crystal, symmetry, theory, remark, result
LuYTa2O8, C2, MACE-MPA-0 (machine-learned potential), -, unit cell volume 295.8 Å³; number of atoms in the cell 24
Nb3TeCl7, P3m1, r²SCAN+rVV10, -, volume of the unit cell 272.8 Å³; number of atoms in the cell 11
tantalum monoboride, Cmcm, PET-OMAD-S (machine-learned potential), -, unit cell volume (8 atoms) 88.92 Å³
9R-zinc(II) sulfide, R3m, HISS, -, "volume of the unit cell (hexagonal axes, 18 atoms) 352.6 Å³"
rock salt zirconium monocarbide, -, PET-MAD-S 1.6 (machine-learned potential), -, unit cell volume 105.4 Å³; number of atoms in the cell 8; volume per atom 13.18 Å³
Pb2PtSn3O12, P2/c, r²SCAN+rVV10, -, unit cell volume (Z = 2) 438.1 Å³; volume per atom 12.17 Å³
Sn3Ge, P-4m2, PET-OMAD-S (machine-learned potential), -, volume of the conventional unit cell 126.6 Å³; number of atoms in the cell 4
L21 MnFe2Al, -, LDA, not the ground state, volume of the unit cell 170.1 Å³; number of formula units Z 4
zinc tungstate, I41/a, r²SCAN+rVV10, doubtful: it relaxed to a cell whose proportions differ from the given one's by over 8%, unit cell volume 261.2 Å³; number of formula units Z 4; volume per atom 10.88 Å³
SbBO3, P-1, rVV10, -, volume of the conventional unit cell (10 atoms) 139.1 Å³
Cs3Mo5S10F3, C2, r²SCAN+rVV10, -, unit cell volume 874.4 Å³; number of formula units Z 2; volume per atom 20.82 Å³
Ag3Au4, I4/mmm, r²SCAN, -, unit cell volume 246.5 Å³; number of atoms in the cell 14